First-principles data

| Compound | Symmetry | Method | Result |
|---|---|---|---|
| full-Heusler Co2FeGe | - | CHGNet 0.3.0 (machine-learned potential) | cell volume V (Z = 4) 188.0 Å³; volume per atom 11.75 Å³ |
| TaNbCP | P-6m2 | GGA-PBE | cell volume V (Z = 1) 66.08 Å³; volume per atom 16.52 Å³ |
| La6As2SbBi3 | #12 | r²SCAN | cell volume V 818.6 Å³; number of atoms in the cell 24 |
| MoO | #11 | r²SCAN | cell volume V 146.2 Å³; number of formula units Z 6 |
| Cs3Bi3S3Te2Se | #8 | r²SCAN | cell volume V (Z = 2) 834.3 Å³ |
| Sn2GeSeS2 | Cm | LDA | cell volume V (Z = 4) 545.1 Å³ |
| CdZnAsCl | P3m1 | PBE+D3(BJ) | cell volume V 108.3 Å³; number of atoms in the cell 4 |
| Ta3Nb2Ge | #65 | r²SCAN | cell volume V 209.6 Å³; number of formula units Z 2 |